First-principles data

formula  space group  theory  result
Sc7Cu2Se2  Imm2  r²SCAN  plasma frequency 2.16 eV; rms Fermi velocity 2.28 ×10⁵ m/s; resistivity times mean free path 26.4 ×10⁻¹⁶ Ω m²; lowest plasma frequency 1.01 eV; highest plasma frequency 3.41 eV; resistivity times mean free path along best axis 11.2 ×10⁻¹⁶ Ω m²
Sr2AuZn2  Amm2  r²SCAN  plasma frequency 4.63 eV; rms Fermi velocity 5.66 ×10⁵ m/s; resistivity times mean free path 14.4 ×10⁻¹⁶ Ω m²; lowest plasma frequency 4.46 eV; highest plasma frequency 4.82 eV; resistivity times mean free path along best axis 14.1 ×10⁻¹⁶ Ω m²
Ta1 Zn6 Zr2  P6/mmm  r²SCAN  plasma frequency 3.49 eV; rms Fermi velocity 3.29 ×10⁵ m/s; resistivity times mean free path 14.4 ×10⁻¹⁶ Ω m²; lowest plasma frequency 2.98 eV; highest plasma frequency 4.32 eV; resistivity times mean free path along best axis 9.47 ×10⁻¹⁶ Ω m²
Ir2 Nd5  C2/c  r²SCAN  plasma frequency 2.05 eV; rms Fermi velocity 2.23 ×10⁵ m/s; resistivity times mean free path 27.8 ×10⁻¹⁶ Ω m²; lowest plasma frequency 1.98 eV; highest plasma frequency 2.12 eV; resistivity times mean free path along best axis 26.6 ×10⁻¹⁶ Ω m²
Eu3 O6 V1  Cmc21  r²SCAN  plasma frequency 0.43 eV; rms Fermi velocity 0.33 ×10⁵ m/s; resistivity times mean free path 96.8 ×10⁻¹⁶ Ω m²; lowest plasma frequency 0.22 eV; highest plasma frequency 0.64 eV; resistivity times mean free path along best axis 47.1 ×10⁻¹⁶ Ω m²
As3 Ba2 Pt7 Sc1  I-4m2  r²SCAN  plasma frequency 2.38 eV; rms Fermi velocity 3.40 ×10⁵ m/s; resistivity times mean free path 32.0 ×10⁻¹⁶ Ω m²; lowest plasma frequency 1.59 eV; highest plasma frequency 2.69 eV; resistivity times mean free path along best axis 24.5 ×10⁻¹⁶ Ω m²
TiAsSe4  C2/m  r²SCAN+rVV10  plasma frequency 2.87 eV; rms Fermi velocity 3.92 ×10⁵ m/s; resistivity times mean free path 26.1 ×10⁻¹⁶ Ω m²; lowest plasma frequency 1.40 eV; highest plasma frequency 3.93 eV; resistivity times mean free path along best axis 13.9 ×10⁻¹⁶ Ω m²
Au1 Si2 Y2  P4/mbm  r²SCAN  plasma frequency 3.57 eV; rms Fermi velocity 4.73 ×10⁵ m/s; resistivity times mean free path 19.1 ×10⁻¹⁶ Ω m²; lowest plasma frequency 3.29 eV; highest plasma frequency 3.71 eV; resistivity times mean free path along best axis 19.0 ×10⁻¹⁶ Ω m²
B1 Ca2 Pt6 Zn1  R-3m  r²SCAN  plasma frequency 3.98 eV; rms Fermi velocity 5.82 ×10⁵ m/s; resistivity times mean free path 18.4 ×10⁻¹⁶ Ω m²; lowest plasma frequency 3.39 eV; highest plasma frequency 4.25 eV; resistivity times mean free path along best axis 16.3 ×10⁻¹⁶ Ω m²
FePSe  Pmn21  r²SCAN  plasma frequency 1.31 eV; rms Fermi velocity 3.24 ×10⁵ m/s; resistivity times mean free path 97.0 ×10⁻¹⁶ Ω m²; lowest plasma frequency 1.06 eV; highest plasma frequency 1.45 eV; resistivity times mean free path along best axis 86.7 ×10⁻¹⁶ Ω m²
Al8 Cu4 Mg1  I4/mmm  r²SCAN  plasma frequency 5.08 eV; rms Fermi velocity 7.80 ×10⁵ m/s; resistivity times mean free path 16.3 ×10⁻¹⁶ Ω m²; lowest plasma frequency 5.07 eV; highest plasma frequency 5.10 eV; resistivity times mean free path along best axis 16.3 ×10⁻¹⁶ Ω m²
Au3 Ba2 Ge5  Ibam  r²SCAN  plasma frequency 3.54 eV; rms Fermi velocity 5.91 ×10⁵ m/s; resistivity times mean free path 25.7 ×10⁻¹⁶ Ω m²; lowest plasma frequency 2.60 eV; highest plasma frequency 3.99 eV; resistivity times mean free path along best axis 19.8 ×10⁻¹⁶ Ω m²
Au1 C1 V2  R-3m  r²SCAN  plasma frequency 4.23 eV; rms Fermi velocity 4.01 ×10⁵ m/s; resistivity times mean free path 11.7 ×10⁻¹⁶ Ω m²; lowest plasma frequency 3.47 eV; highest plasma frequency 4.56 eV; resistivity times mean free path along best axis 9.67 ×10⁻¹⁶ Ω m²
In2 Ni3 Se2  R-3m  r²SCAN  plasma frequency 3.13 eV; rms Fermi velocity 3.45 ×10⁵ m/s; resistivity times mean free path 19.0 ×10⁻¹⁶ Ω m²; lowest plasma frequency 2.48 eV; highest plasma frequency 3.40 eV; resistivity times mean free path along best axis 16.3 ×10⁻¹⁶ Ω m²
Al1 Fe1 Li1 Mo1  F-43m  r²SCAN  plasma frequency 1.36 eV; rms Fermi velocity 4.40 ×10⁵ m/s; resistivity times mean free path 120 ×10⁻¹⁶ Ω m²
Ba1 S3 Ta1  Pnma  r²SCAN  plasma frequency 4.19 eV; rms Fermi velocity 7.67 ×10⁵ m/s; resistivity times mean free path 21.5 ×10⁻¹⁶ Ω m²; lowest plasma frequency 4.18 eV; highest plasma frequency 4.21 eV; resistivity times mean free path along best axis 21.3 ×10⁻¹⁶ Ω m²
Al1 Ni5 Zn4  P4/mmm  r²SCAN  plasma frequency 5.81 eV; rms Fermi velocity 6.26 ×10⁵ m/s; resistivity times mean free path 10.5 ×10⁻¹⁶ Ω m²; lowest plasma frequency 4.84 eV; highest plasma frequency 7.39 eV; resistivity times mean free path along best axis 7.70 ×10⁻¹⁶ Ω m²
Ca2 Ga5 Ge1  Cmcm  r²SCAN  plasma frequency 3.00 eV; rms Fermi velocity 5.10 ×10⁵ m/s; resistivity times mean free path 30.1 ×10⁻¹⁶ Ω m²; lowest plasma frequency 2.63 eV; highest plasma frequency 3.44 eV; resistivity times mean free path along best axis 24.4 ×10⁻¹⁶ Ω m²
ScCo4Ga3  P4/mmm  r²SCAN  plasma frequency 3.74 eV; rms Fermi velocity 4.58 ×10⁵ m/s; resistivity times mean free path 16.8 ×10⁻¹⁶ Ω m²; lowest plasma frequency 2.18 eV; highest plasma frequency 4.32 eV; resistivity times mean free path along best axis 13.0 ×10⁻¹⁶ Ω m²
Cu2 N1 V3  P4132  r²SCAN  plasma frequency 2.31 eV; rms Fermi velocity 1.62 ×10⁵ m/s; resistivity times mean free path 16.1 ×10⁻¹⁶ Ω m²
C1 In2 O1 Y6  Fm-3m  r²SCAN  plasma frequency 3.04 eV; rms Fermi velocity 4.40 ×10⁵ m/s; resistivity times mean free path 23.4 ×10⁻¹⁶ Ω m²
BaAg9In4  I4/mcm  r²SCAN  plasma frequency 3.96 eV; rms Fermi velocity 5.30 ×10⁵ m/s; resistivity times mean free path 18.4 ×10⁻¹⁶ Ω m²; lowest plasma frequency 3.52 eV; highest plasma frequency 4.71 eV; resistivity times mean free path along best axis 14.0 ×10⁻¹⁶ Ω m²
Sr6PtAu5  Cmmm  r²SCAN  plasma frequency 5.39 eV; rms Fermi velocity 6.88 ×10⁵ m/s; resistivity times mean free path 12.4 ×10⁻¹⁶ Ω m²; lowest plasma frequency 5.30 eV; highest plasma frequency 5.51 eV; resistivity times mean free path along best axis 11.9 ×10⁻¹⁶ Ω m²
Cu5 Ni2 Pt4  P2/m  r²SCAN  plasma frequency 4.04 eV; rms Fermi velocity 3.60 ×10⁵ m/s; resistivity times mean free path 12.0 ×10⁻¹⁶ Ω m²; lowest plasma frequency 2.16 eV; highest plasma frequency 5.82 eV; resistivity times mean free path along best axis 6.07 ×10⁻¹⁶ Ω m²
MgIr  Pm-3m  r²SCAN  plasma frequency 8.56 eV; rms Fermi velocity 7.39 ×10⁵ m/s; resistivity times mean free path 6.13 ×10⁻¹⁶ Ω m²
Co1 Ge1 Mg1  Pnma  r²SCAN  plasma frequency 1.58 eV; rms Fermi velocity 2.01 ×10⁵ m/s; resistivity times mean free path 43.0 ×10⁻¹⁶ Ω m²; lowest plasma frequency 1.41 eV; highest plasma frequency 1.74 eV; resistivity times mean free path along best axis 38.6 ×10⁻¹⁶ Ω m²
ordered SnAs0.2P0.8  Immm  r²SCAN  plasma frequency 8.33 eV; rms Fermi velocity 13.8 ×10⁵ m/s; resistivity times mean free path 9.96 ×10⁻¹⁶ Ω m²; lowest plasma frequency 8.02 eV; highest plasma frequency 8.60 eV; resistivity times mean free path along best axis 9.46 ×10⁻¹⁶ Ω m²
Ca2 In1 Zn3  Fmmm  r²SCAN  plasma frequency 4.82 eV; rms Fermi velocity 6.41 ×10⁵ m/s; resistivity times mean free path 15.1 ×10⁻¹⁶ Ω m²; lowest plasma frequency 4.34 eV; highest plasma frequency 5.49 eV; resistivity times mean free path along best axis 12.6 ×10⁻¹⁶ Ω m²
Au5 Bi1 Ga1  P4/mmm  r²SCAN  plasma frequency 6.08 eV; rms Fermi velocity 8.84 ×10⁵ m/s; resistivity times mean free path 12.3 ×10⁻¹⁶ Ω m²; lowest plasma frequency 5.54 eV; highest plasma frequency 6.34 eV; resistivity times mean free path along best axis 11.5 ×10⁻¹⁶ Ω m²
Ag1 Al1 Cu1 Mg3 Y3  P-6  r²SCAN  plasma frequency 3.43 eV; rms Fermi velocity 3.83 ×10⁵ m/s; resistivity times mean free path 17.1 ×10⁻¹⁶ Ω m²; lowest plasma frequency 2.46 eV; highest plasma frequency 4.80 eV; resistivity times mean free path along best axis 9.17 ×10⁻¹⁶ Ω m²
La1 P1 Pd2 Si1  I4mm  r²SCAN  plasma frequency 4.59 eV; rms Fermi velocity 6.20 ×10⁵ m/s; resistivity times mean free path 14.7 ×10⁻¹⁶ Ω m²; lowest plasma frequency 4.18 eV; highest plasma frequency 5.31 eV; resistivity times mean free path along best axis 11.9 ×10⁻¹⁶ Ω m²
YScIr2Ge4  Immm  r²SCAN  plasma frequency 3.28 eV; rms Fermi velocity 5.01 ×10⁵ m/s; resistivity times mean free path 24.9 ×10⁻¹⁶ Ω m²; lowest plasma frequency 2.39 eV; highest plasma frequency 4.54 eV; resistivity times mean free path along best axis 13.5 ×10⁻¹⁶ Ω m²